Computed values

Crystal; Symmetry; Case; Theory; Remark; Result
rhombohedral CsPbCo2Cl8; R-3, rhombohedral; -; r2SCAN+U+rVV10; -; net magnetization 0.56 μ_B/atom
orthorhombic K2PdICl3; Amm2, orthorhombic; -; hybrid DFT (HSE06); -; theoretical energy gap 1.80 eV
monoclinic AlGa3N3As; Cm, monoclinic; -; PET-OMat-S (machine-learned potential); -; "highest zone-center phonon frequency of the computed cell 607.8 cm⁻¹; alloy formation enthalpy from the Cm parent compounds Ga4N3As and Al4N3As -5.142 meV atom⁻¹"
rhombohedral InPo; R3m, rhombohedral; -; hybrid DFT (HSE06); -; theoretical 1L band gap 1.65 eV
tetragonal YNb2Ga4; I4/mmm, tetragonal; -; DFT (r2SCAN); -; "principal component of the electric field gradient at the gallium site -8.32 ×10²¹ V/m²; η of the EFG at Ga 0.04; modulus of the gallium nuclear quadrupole coupling e²Qq/h 34.4 MHz; highest pure quadrupole resonance frequency of gallium 17.2 MHz"
orthorhombic WRuP; Pnma, orthorhombic; -; DFT (r2SCAN); -; resistivity–mean free path product along the worst axis 17.1 ×10⁻¹⁶ Ω m²
cubic NaAlSiO4; P213, cubic; -; r2SCAN shifted to the HSE06 gap; -; "photon energy hν at the 10 per micron onset of direct absorption 7.91 eV; coefficient of direct absorption for 589 nm light 0.00 per μm; theoretical maximum power conversion efficiency of a 0.5 μm thick solar cell from direct absorption 0.0 %"
P63/mmc Mo2GaC(0001) on I-42d MgGeP2(110); -; -; r2SCAN+rVV10 with HSE06 band edges; this method failed a lab check: a barrier's change between two metals on one substrate; "electron Schottky barrier 0.686 eV; hole Schottky barrier 1.40 eV"
TaCu4Au; F-43m; -; DFT (r2SCAN); -; "modulus of rigidity 93.2 GPa; modulus of elasticity 242 GPa; Poisson's ratio (μ) 0.30; ρ_calc 13.4 g cm⁻³; bulk modulus 198 GPa; Ranganathan–Ostoja-Starzewski anisotropy index 0.04"
rhombohedral K3Na3MnBr8; R-3m, rhombohedral; -; r2SCAN+U+rVV10; -; VB1–VB2 splitting in the spin channel of the VBM 0.01 eV
tetragonal La3Cu4P4F2; I4/mmm, tetragonal; -; DFT (r2SCAN); -; mean atomic volume 16.7 Å^3/atom
Ba2IrO3; Immm; -; HSE03; -; electronic density of states near the Fermi level (within about 0.2 eV) 0.241 states/eV per atom
Ta2Cr3B4; P21/c; -; DFT (r2SCAN); -; "R(450 nm) 48 %; R(550 nm) 50 %; R(633 nm) 53 %; R(650 nm) 54 %"
rhombohedral ScCu4P2; R-3m, rhombohedral; -; DFT (r2SCAN); -; "reflectance dip wavelength 510 nm; dip reflectance 43 %"
triclinic Y6CrSi2S14; P1, triclinic; -; DFT (r2SCAN); -; VB1–VB2 splitting in the spin channel of the VBM 1.28 eV
Cu(111) on NiSi(210) (MnP structure); -; -; r2SCAN+rVV10; -; "separation work 3.14 J m⁻²; Wad (capped at 2γ_metal) 3.14 J m⁻²; contact angle 46 deg; equilibrium interface separation deq 1.60 Å"
C15H15F3N4O2; P-1; -; r2SCAN+rVV10; -; formation energy -0.34 eV atom⁻¹
rhombohedral KLaS2; R-3m, rhombohedral; La vacancy; r2SCAN+rVV10 with HSE06 band edges; further charges may be stable; free-to-bound emission linewidth at room temperature (electron capture in charge state -2) 0.44 eV
tetragonal Cs2VCl6; I4/mmm, tetragonal; -; hybrid DFT (HSE06); -; largest sphere-integrated V moment magnitude 0.95 μB
tetragonal K2Ga3; I4/mmm, tetragonal; -; hybrid DFT (HSE06); -; theoretical energy gap 0.71 eV
hexagonal ErSi2; -; -; DFT (r2SCAN); -; "perceptual lightness L* 87; color coordinate a* 0.00; CIELAB yellow-blue coordinate b* 4; CIE 1976 a,b chroma 4"
tetragonal YPd2Si2; I4/mmm, tetragonal; -; DFT (r2SCAN); -; "rms Fermi velocity 0.70 ×10⁶ m/s; logarithmic average phonon frequency ω_log 17 meV; λ-weighted rms phonon frequency √⟨ω²⟩ 23 meV; λ⟨ω²⟩ 200 meV²; energy below which phonons contribute 50% of the EPC constant λ 15 meV; energy of the highest-frequency phonon mode 56 meV"
orthorhombic Fr2PdP; Amm2, orthorhombic; -; r2SCAN+rVV10; -; "average volume of francium atoms by Bader partitioning 40.8 Å3; average volume of palladium atoms by Bader partitioning 27.3 Å3; average volume of phosphorus atoms by Bader partitioning 33.6 Å3"
rhombohedral MgCd2PuO6; R3, rhombohedral; -; r2SCAN+U; -; "distance to the convex hull 67 meV atom⁻¹; ρ_calc 7.72 g cm⁻³"